## hexagonal Mg₃Ga₄Ge₂ (space group P6̄2m, No. 189)
r2SCAN results
optical dielectric constant (real part, 633 nm): -3.9
imaginary part of the dielectric function at 633 nm: 48

## AgCdHgBSe4 (space group I-4), +3% uniaxial strain along [100], other dimensions held
PBEsol results
strain energy: 4.967 meV atom⁻¹
uniaxial stress (+ tensile, − compressive): 2.301 GPa

## monoclinic Na₂Mn(CO₃)(PO₄) (space group P2₁/m, No. 11)
r2SCAN+U shifted to the HSE06 gap results
refractive index at 589 nm in a direction 13° from the a axis: 1.63
RI at 589 nm (along b): 1.83
refractive index (589 nm, 14° from c): 1.93

## orthorhombic La₂PdAu (space group Amm2, No. 38)
r2SCAN results
L* (CIELAB colour): 74
redness (a*): 0.00
b* (CIELAB color): 7
colour coordinate C* (CIELAB): 7

## tetragonal CaAg₂O₄ (space group I4₁/a, No. 88), substitutional nitrogen impurity at the oxygen site
HSE06 results
Ec − ε(+2/+1): 1.58 eV
ε(+1/0) − Ev: 1.40 eV

## SnGeSSe3 (space group P21/m), sheet, 1 layer
MACE-MPA-0+D3(BJ) (machine-learned potential) results
cleaving energy: 0.4 J m⁻²

## CaLaAgSi3 (space group Fmmm)
r2SCAN results
E_f: -0.6 eV per atom

## cubic Mn₄AuS₈ (space group F4̄3m, No. 216)
r2SCAN results
electronic density of states N(EF) with SO coupling: 0.35 per eV per atom

## hexagonal MoNi₃Co₂ (space group P6̄m2, No. 187)
MACE-MPA-0 (machine-learned potential) results
second-order elastic constant C44: 68.17 GPa
Poisson's ratio (Voigt–Reuss–Hill average): 0.343
vL (polycrystal): 5.913 km s⁻¹
S-wave velocity of the polycrystalline material: 2.888 km s⁻¹
elastic Debye temperature θD: 423.8 K

## CsCl-type SrO
r2SCAN results
modulus of elasticity in shear: 34 GPa
Young modulus: 92 GPa
expt.: SrO (cubic, Fm-3m): shear modulus 59 GPa (polycrystal, 293 K), Young's modulus 143 GPa (polycrystal, 293 K)

## monoclinic Ag₃NiF₇ (space group C2/m, No. 12)
r2SCAN+U results
largest sphere-integrated spin magnetisation: 1.68 Bohr magnetons

## hexagonal Ta₂Mn₃Ru (space group P6₃/mmc, No. 194)
r2SCAN results
electron occupation of the 5d subshell per tantalum atom: 4.0
normalized first moment of the occupied Ta 5d projected density of states about EF: -2.44 eV
electron occupation of the 3d subshell per manganese atom: 5.7
normalized first moment of the occupied Mn 3d projected density of states about EF: -2.62 eV
electron occupation of the 4d subshell per ruthenium atom: 7.3
normalized first moment of the occupied Ru 4d projected density of states about EF: -3.28 eV

## fcc Rh(110) contact to rhombohedral NaInS₂(101̄4)
r2SCAN+rVV10 with HSE06 band edges results
remark: this method failed a lab check: a barrier's change between two metals on one substrate
Ec − EF at the interface: 0.58 eV
EF − Ev at the interface: 2.23 eV

## wurtzite AlN (space group P63mc), B on Al's site next to interstitial H
HSE06 results
E_bind for EF at the VBM (positive means attraction): 0.98 eV
E_bind for EF at midgap (positive means attraction): 1.52 eV
E_bind for EF at the CBM (positive means attraction): 0.12 eV
E_bind for neutral defects (positive means attraction): 1.24 eV

## tetragonal Mg₃Pt₁₂Bi (space group P4/mmm, No. 123)
r2SCAN results
small-sphere absorption in water over the 400–700 nm range: 11 μm²/μm³
small-sphere absorption in water over the 700–1350 nm range: 3.5 μm²/μm³

## 2H-BaNiO₃ (space group P6₃/mmc, No. 194), Ni 2p core electrons, reference: NiAl, in space group 221
r2SCAN results
core-level binding energy referenced to the VBM: 854.95 eV
binding energy shift ΔEB: 2.15 eV
initial-state contribution to the core-level shift: 1.19 eV
final-state contribution to the core-level shift: 0.96 eV